Calculated properties

Calculations on a silicon vacancy in MgCa2Li4Si2N6 [C2/m] with r2SCAN with HSE06 band edges yield a transition level above valence band (+2/+1) of 1.82 eV, a transition level below conduction band (+2/+1) of 2.77 eV, a transition level above valence band (-3/-4) of 2.87 eV and a transition level below conduction band (-3/-4) of 1.72 eV.
Calculations on sulfur-site bismuth in 2H-WS2 [P63/mmc] with DD-RSH-CAM yield a transition level above valence band (0/-1) of 0.30 eV and a transition level below conduction band (0/-1) of 1.32 eV.
Calculations on N on O's site next to Sc on Zr's site in monoclinic ZrO2 [P21/c] with r²SCAN yield a transition level above valence band (+2/+1) of 1.04 eV and a transition level above valence band (+1/-2) of 1.39 eV.
Calculations on Se vacancy in Sr4Se3S [P4/mmm] (site 1c at 0.5 0.5 0) with HSE06 (remark: further charges may be stable) yield a transition level above valence band (+2/+1) of 1.47 eV, a transition level below conduction band (+2/+1) of 1.63 eV, a transition level above valence band (+1/0) of 2.61 eV and a transition level below conduction band (+1/0) of 0.49 eV.
With r²SCAN, we obtain for N on O's site next to a vacancy of O in monoclinic HfO2 [P21/c] (remark: at or just beyond a band edge in HSE06) a transition level above valence band (-2/-3) of 4.95 eV.
With DD-RSH-CAM, we obtain for titanium on the strontium site in K2NiF4-type TiSr2O4 (remark: further charges may be stable) a transition level above valence band (+2/+1) of 3.97 eV.
With r²SCAN, we obtain for Al on Si's site next to Te on Si's site in diamond cubic Si [Fd-3m] a transition level above valence band (+1/0) of 0.72 eV.
With HSE06, we obtain for Si vacancy in Ag2CdSiTe4 [I-42m] (remark: further charges may be stable) a transition level above valence band (+2/-1) of 0.64 eV, a transition level below conduction band (+2/-1) of 0.47 eV, a transition level above valence band (-1/-2) of 0.67 eV, a transition level below conduction band (-1/-2) of 0.44 eV, a transition level above valence band (-2/-3) of 0.96 eV and a transition level below conduction band (-2/-3) of 0.15 eV.
Calculations on a hydrogen interstitial defect in MgCaBaSbP [Cmc21] with r2SCAN+rVV10 with HSE06 band edges yield a transition level above valence band (+1/-1) of 0.57 eV and a transition level below conduction band (+1/-1) of 0.73 eV.
Calculations on oxygen-site fluorine in scheelite WCaO4 with r2SCAN with HSE06 band edges (remark: further charges may be stable) yield a transition level above valence band (+1/0) of 4.13 eV and a transition level below conduction band (+1/0) of 1.55 eV.
Calculations on a tantalum vacancy in half-Heusler SnCoTa [F-43m] with r2SCAN with HSE06 band edges yield a transition level above valence band (-1/-2) of 0.86 eV, a transition level below conduction band (-1/-2) of 0.66 eV, a transition level above valence band (-2/-3) of 1.29 eV and a transition level below conduction band (-2/-3) of 0.24 eV.
With HSE06, we obtain for Cl on C's site in 4H-SiC [P63mc] a transition level above valence band (0/-1) of 2.81 eV and a transition level below conduction band (0/-1) of 0.33 eV.
Calculations on zinc-site lithium in ZnLaSbO [P4/nmm] with r2SCAN with HSE06 band edges (remark: Its formation energy is below zero at every Fermi level, so either the crystal takes up this defect in bulk, or a competing phase that would limit it isn't listed) yield a transition level above valence band (0/-1) of 0.01 eV and a transition level below conduction band (0/-1) of 0.57 eV.
With r2SCAN with HSE06 band edges, we obtain for zinc-site lithium in ZnBaO2 [P3121] a transition level above valence band (0/-1) of 0.82 eV and a transition level below conduction band (0/-1) of 3.12 eV.
Calculations on interstitial Ti in Ca2TiO4 [Pnma] with r2SCAN with HSE06 band edges (remark: further charges may be stable) yield a transition level above valence band (+4/+3) of 2.35 eV, a transition level below conduction band (+4/+3) of 3.49 eV, a transition level above valence band (+3/+2) of 3.30 eV, a transition level below conduction band (+3/+2) of 2.53 eV, a transition level above valence band (+2/+1) of 3.97 eV and a transition level below conduction band (+2/+1) of 1.86 eV.
Calculations on selenium-site arsenic in PtGeSe [Pca21] with r2SCAN with HSE06 band edges yield a transition level above valence band (0/-1) of 0.01 eV and a transition level below conduction band (0/-1) of 0.85 eV.
Calculations on tellurium-site iodine in CuSrTeF [P4/nmm] with DD-RSH-CAM yield a transition level above valence band (+1/-1) of 2.42 eV and a transition level below conduction band (+1/-1) of 0.82 eV.
Calculations on a tin vacancy in chalcopyrite SnMgAs2 with r2SCAN+rVV10 with HSE06 band edges (remark: further charges may be stable) yield a transition level above valence band (+2/+1) of 0.14 eV, a transition level below conduction band (+2/+1) of 1.15 eV, a transition level above valence band (+1/0) of 0.30 eV and a transition level below conduction band (+1/0) of 1.00 eV.
With HSE06, we obtain for selenium-site fluorine in ordered AgAlSe0.5S1.5 [C2] a transition level above valence band (+1/-1) of 2.28 eV and a transition level below conduction band (+1/-1) of 0.64 eV.
Calculations on zinc-site molybdenum in wurtzite ZnO with HSE06 yield a transition level above valence band (+4/+3) of 0.55 eV and a transition level below conduction band (+4/+3) of 1.97 eV.
Calculations on N vacancy in Ga3AlN4 [Pm] (site 1a at 0.88 0 0.67) with HSE06 (remark: further charges may be stable) yield a transition level above valence band (+3/+1) of 0.42 eV, a transition level below conduction band (+3/+1) of 3.30 eV, a transition level above valence band (+1/0) of 3.34 eV, a transition level below conduction band (+1/0) of 0.38 eV, a transition level above valence band (0/-1) of 3.47 eV and a transition level below conduction band (0/-1) of 0.24 eV.
With HSE06, we obtain for interstitial Y in KLiYF5 [P21/c] a transition level above valence band (0/-3) of 9.45 eV and a transition level below conduction band (0/-3) of 0.11 eV.
With r2SCAN+rVV10 with HSE06 band edges, we obtain for arsenic-site oxygen in Al2Sr3As4 [C2/c] (8f (0.16, 0.08, 0.57)) (remark: further charges may be stable) a transition level above valence band (+1/-1) of 1.33 eV and a transition level below conduction band (+1/-1) of 0.44 eV.
Calculations on an oxygen vacancy in Ba3Nb2O18P4 [P-1] (Wyckoff site 2i, x = 0.05, y = 0.19, z = 0.22) with r2SCAN with HSE06 band edges (remark: further charges may be stable) yield a transition level above valence band (+2/+1) of 3.00 eV, a transition level below conduction band (+2/+1) of 1.90 eV, a transition level above valence band (+1/0) of 3.71 eV, a transition level below conduction band (+1/0) of 1.18 eV, a transition level above valence band (0/-1) of 4.12 eV and a transition level below conduction band (0/-1) of 0.77 eV.
With r²SCAN, we obtain for the vacancy–fluorine complex (V_Be–F_O) in wurtzite BeO [P63mc] a transition level above valence band (+2/+1) of -0.69 eV, a transition level above valence band (+1/0) of 0.51 eV, a transition level above valence band (0/-1) of 1.23 eV and a transition level above valence band (-1/-3) of 8.37 eV.
With HSE06, we obtain for F on O's site in Ag2SeO3 [P21/c] (site 4e at 0.31 0.22 0.81) a transition level above valence band (+1/-1) of 2.27 eV and a transition level below conduction band (+1/-1) of 1.08 eV.
Calculations on sulfur-site nitrogen in Tl2SiS3 [P-1] (Wyckoff site 2i, x = 0.48, y = 0.75, z = 1.0) with r2SCAN+rVV10 with HSE06 band edges (remark: further charges may be stable) yield a transition level above valence band (0/-1) of 0.47 eV and a transition level below conduction band (0/-1) of 2.17 eV.
With HSE06, we obtain for a hydrogen interstitial defect in Ruddlesden–Popper Sn2Ba3O7 (remark: further charges may be stable) a transition level above valence band (+1/-1) of 3.50 eV and a transition level below conduction band (+1/-1) of 0.04 eV.
Calculations on Ce on Zn's site in Zn2SeS [P-4m2] with r2SCAN with HSE06 band edges yield a transition level above valence band (+2/+1) of 0.01 eV, a transition level below conduction band (+2/+1) of 2.75 eV, a transition level above valence band (+1/0) of 2.58 eV and a transition level below conduction band (+1/0) of 0.18 eV.
Calculations on aluminum-site lanthanum in 2H-AlN with DD-RSH-CAM (remark: further charges may be stable) yield a transition level above valence band (+1/0) of 1.26 eV and a transition level below conduction band (+1/0) of 5.21 eV.
Calculations on an oxygen vacancy in cubic double perovskite MoCaBa2O6 with r2SCAN with HSE06 band edges (remark: further charges may be stable; The perfect crystal gains by a distortion that a defect or a carrier set off in another calculation, so it is probably unstable at 0 K, and these numbers are for the undistorted form) yield a transition level above valence band (+2/+1) of 2.63 eV and a transition level below conduction band (+2/+1) of 0.82 eV.
Calculations on a selenium self-interstitial in Ba3P2Se8 [P21/c] with HSE06 yield a transition level above valence band (+2/0) of 0.42 eV, a transition level below conduction band (+2/0) of 1.62 eV, a transition level above valence band (0/-2) of 1.66 eV and a transition level below conduction band (0/-2) of 0.37 eV.